DFT results

1. ordered NaBr0.25Cl0.75 in Pm-3m, No. 221: DFT-LDA energy of mixing from NaCl and NaBr in the Fm-3m structure 11.23 meV/atom